First-principles data

When Bi₂CaBa₂ (Cmc2₁) (at T = 600 K) is calculated with r²SCAN+rVV10, the lattice thermal conductivity is 0.54 W/m·K, the lattice thermal conductivity κ_pure of isotopically pure material is 0.54 W/m·K, the lattice thermal conductivity κL for 100 nm grains is 0.45 W/m·K, the lattice contribution to the thermal diffusivity is 0.57 mm²/s, the ρc_v is 0.95 MJ/(m³ K) and the specific-heat-weighted anharmonic phonon linewidth in percent of frequency is 3.7. When Sr₄Te₃Se (P2/c) (at T = 600 K) is calculated with r²SCAN+rVV10, the lattice thermal conductivity is 2.7 W/m·K, the lattice thermal conductivity κ_pure of isotopically pure material is 2.7 W/m·K, the lattice thermal conductivity κL for 100 nm grains is 2.1 W/m·K, the lattice contribution to the thermal diffusivity is 2.3 mm²/s, the ρc_v is 1.17 MJ/(m³ K) and the specific-heat-weighted anharmonic phonon linewidth in percent of frequency is 2.8.